With r2SCAN meta-GGA, we obtain for Ta₂WGe₆ (space group C222, no. 21) a g(E_F) of 0.25 per eV per atom.
Calculations on Ti₇VN₈ (space group Fm3̄m, no. 225) with r2SCAN meta-GGA yield an electric field gradient V_zz at V of 0.00 ×10²¹ V/m².
With r2SCAN meta-GGA, we obtain for Pr₂Fe₁₇N₃ (space group R3̄m, no. 166) a 5d orbital population per Pr atom (occupied states) of 2.3, a normalized first moment of the occupied Pr 5d projected density of states about E_F of -2.69 eV, a 3d orbital population per Fe atom (occupied states) of 6.7, a normalized first moment of the occupied Fe 3d projected density of states about E_F of -2.65 eV, a 2p orbital population per N atom (occupied states) of 4.2 and a normalized first moment of the occupied N 2p projected density of states about E_F of -5.22 eV.
Calculations on TaSn4S10 (space group P-3m1) with r2SCAN+rVV10 yield a mean density of states in a window of roughly ±0.4 eV centred on E_F of 0.152 states/eV per atom.
Calculations on the In₀.₈₇₅Ga₀.₁₂₅As/In₀.₆₈₇₅Al₀.₀₆₂₅Ga₀.₂₅As heterojunction on a (001) InP substrate with HSE06 + spin-orbit coupling yield a CBO (In₀.₆₈₇₅Al₀.₀₆₂₅Ga₀.₂₅As relative to In₀.₈₇₅Ga₀.₁₂₅As) of 0.144 eV, a VBO (In₀.₈₇₅Ga₀.₁₂₅As relative to In₀.₆₈₇₅Al₀.₀₆₂₅Ga₀.₂₅As) of 0.0863 eV, a calculated band gap of In₀.₈₇₅Ga₀.₁₂₅As of 0.369 eV and a calculated band gap of In₀.₆₈₇₅Al₀.₀₆₂₅Ga₀.₂₅As of 0.600 eV.
Calculations on InSnF₃ (space group Cm, no. 8) with r2SCAN+rVV10 yield an elastic constant C11 of 21.3 GPa, an elastic constant C12 of -8.5 GPa, an elastic constant C13 of 8.4 GPa, an elastic constant C22 of 57.4 GPa, an elastic constant C23 of 7.9 GPa and an elastic constant C33 of 14.8 GPa.
With DFT (PBEsol), we obtain for Ba2HgO3 (space group R-3m) (remark: doubtful: two programs disagree under PBEsol) an electron band mass of 0.95 mₑ.
Calculations on ordered KInAs₀.₇₅P₀.₂₅ (space group P1, no. 1) with HSE06 hybrid DFT yield a calculated bandgap of 0.90 eV.
Calculations on La₄P₃ (space group I4̄3d, no. 220) with r2SCAN+rVV10 yield a L* (CIELAB colour) of 62, a color coordinate a* of 8, a b* coordinate in CIELAB colour space of 1 and a C* (CIELAB color) of 8.
With r2SCAN+rVV10, we obtain for Cs₃RbK₂H₆ (space group C2/m, no. 12) an electron band mass of 0.52 mₑ.
Calculations on YMg₂In (space group P4/mmm, no. 123) with r2SCAN meta-GGA yield a cell volume per atom of 24.3 Å³ per atom.
Calculations on ordered Cs₀.₅Rb₀.₅Li₂As (space group Pmm2, no. 25) with rVV10+SOC yield a bulk modulus K of 20 GPa.
With r2SCAN+rVV10, we obtain for C8H12Ag2N4O6S (space group C2/c) a hole eff. mass (4° from a) of 2.2 mₑ, a m*_h,b of 3.2 mₑ and a m* of holes at 4° from the normal to (001) of 7.0 mₑ.
With r2SCAN+rVV10, we obtain for Sr2AgCl6 (space group P21/c) a mean net atomic charge of Ag from Bader analysis of 0.80 e, a mean net atomic charge of Sr from Bader analysis of 1.65 e and a mean net atomic charge of Cl from Bader analysis of -0.68 e.
With r2SCAN+D4, we obtain for RhSbTe (space group P2₁3, no. 198) a ρ_calc of 8.83 g/cm³ and a formation energy ΔE_cp relative to the most competing phases of -66 meV/atom. Measurements on RhSbTe (pyrite type) find a density of 8.96 g/cm³ (298 K, X-ray density).
Calculations on AlPSe₂S₂ (space group P1, no. 1) with r2SCAN+rVV10 yield an energy above the ground-state hull of 13 meV/atom, an atomisation energy per atom of 3.71 eV atom⁻¹ and a ρ_calc of 3.23 g/cm³.